First-principles data

crystal	space group	system	theory	remark	result
Ca2Al2O5	Ima2	Li on Ca's site	DD-RSH-CAM	further charges may be stable	zero-phonon energy for electron capture at a centre of charge 0 5.32 eV; relaxation energy for electron capture in charge state 0 1.59 eV; mean phonon energy of the q → q − 1 electron-capture transition with q = 0 69 meV; lower bound to the Huang-Rhys S factor for electron capture at a centre in charge state 0 23.0; classical barrier for electron capture by multiphonon emission at a center of charge 0 2.19 eV; emission maximum assuming radiative electron capture by a center of charge 0 3.73 eV
C6H7NO2S	Pc	H vacancy, site 2a at 0.93 0.14 0.53	r²SCAN+rVV10 with HSE06 band edges	-	zero-phonon line energy E_ZPL for capture of a hole by the defect with charge -1 3.59 eV; relaxation energy E_rel (hole capture, initial charge -1) 0.83 eV; average vibrational quantum for hole capture by a center of charge -1 100 meV; classical hole capture barrier (q = -1) 2.30 eV; luminescence band maximum for radiative capture of a hole by the defect with charge -1 2.76 eV; PL FWHM (300 K, hole capture, initial charge -1) 0.69 eV
monoclinic InTa(PO4)2(SO4)	Cc, #9	In(Ta)	r²SCAN with HSE06 band edges	further charges may be stable	zero-phonon energy for electron capture at a centre of charge -1 2.75 eV; relaxation energy for electron capture in charge state -1 1.36 eV; mean phonon energy of the q → q − 1 electron-capture transition with q = -1 79 meV; lower bound to the Huang-Rhys S factor for electron capture at a centre in charge state -1 17.2; classical barrier for electron capture by multiphonon emission at a center of charge -1 0.36 eV; emission maximum assuming radiative electron capture by a center of charge -1 1.39 eV
scheelite-type SrMoO4	I41/a	Mo on Sr's site	r²SCAN with HSE06 band edges	-	zero-phonon energy for electron capture at a centre of charge +2 2.74 eV; relaxation energy for electron capture in charge state +2 1.41 eV; mean phonon energy of the q → q − 1 electron-capture transition with q = +2 35 meV; lower bound to the Huang-Rhys S factor for electron capture at a centre in charge state +2 40.6; classical barrier for electron capture by multiphonon emission at a center of charge +2 0.31 eV; emission maximum assuming radiative electron capture by a center of charge +2 1.33 eV
Li2ZnSnSe4	Pc	Sn on Zn's site	r²SCAN with HSE06 band edges	-	zero-phonon line energy E_ZPL for capture of a hole by the defect with charge 0 1.41 eV; relaxation energy E_rel (hole capture, initial charge 0) 0.53 eV; average vibrational quantum for hole capture by a center of charge 0 19 meV; lower bound on the HR factor for hole capture at charge 0 27.9; classical hole capture barrier (q = 0) 0.37 eV; luminescence band maximum for radiative capture of a hole by the defect with charge 0 0.89 eV
RbSbS2	P-1	S vacancy, site 2i at 0.33 0.98 0.37	r²SCAN+rVV10 with HSE06 band edges	further charges may be stable	zero-phonon energy for electron capture at a centre of charge +1 1.68 eV; relaxation energy for electron capture in charge state +1 0.63 eV; mean phonon energy of the q → q − 1 electron-capture transition with q = +1 18 meV; lower bound to the Huang-Rhys S factor for electron capture at a centre in charge state +1 35.5; classical barrier for electron capture by multiphonon emission at a center of charge +1 0.44 eV; emission maximum assuming radiative electron capture by a center of charge +1 1.05 eV
benitoite-type BaSi4O9	-	H(i)	r²SCAN with HSE06 band edges	-	zero-phonon line energy E_ZPL for capture of a hole by the defect with charge -1 3.64 eV
Bi2GeO5	Cmc21	Bi vacancy	r²SCAN with HSE06 band edges	further charges may be stable	zero-phonon energy for electron capture at a centre of charge +1 2.43 eV; relaxation energy for electron capture in charge state +1 1.69 eV; mean phonon energy of the q → q − 1 electron-capture transition with q = +1 76 meV; classical barrier for electron capture by multiphonon emission at a center of charge +1 0.08 eV